DFT results

At the SevenNet-l3i5 (machine-learned potential) level, kyanite (Al2SiO5) (P-1, triclinic) shows a cell volume V of 303.3 Å³, a number of formula units Z of 4 and a volume per atom of 9.477 Å³.
According to r2SCAN+rVV10, LiCu3TiSe4 (P-43m, cubic) has a cell volume V of 182.5 Å³, a number of atoms in the cell of 9 and a volume per atom of 20.28 Å³.
According to r²SCAN, Mg2ZnTeS2 (Cmc21) has a cell volume V of 591.8 Å³, a number of atoms in the cell of 24 and a volume per atom of 24.66 Å³.
According to r²SCAN, NaGdOs3Si3 (P4/nmm, tetragonal) has a cell volume V (16 atoms) of 286.4 Å³.
At the r²SCAN level, ZrFeS2 (Pmma, orthorhombic) (remark: not the ground state) shows a cell volume V of 133.3 Å³ and a number of formula units Z of 2.
At the PBEsol level, BeP2 (C2/c) shows a cell volume V (48 atoms) of 745.1 Å³ and a volume per atom of 15.52 Å³.
According to MACE-MPA-0 (machine-learned potential), CsK3Au2As2 (Pm, monoclinic) has a cell volume V of 262.1 Å³, a number of formula units Z of 1 and a volume per atom of 32.76 Å³.
According to rev-vdW-DF2, Sn5Cd3O8 (P4mm) has a cell volume V of 294.9 Å³ and a number of formula units Z of 1.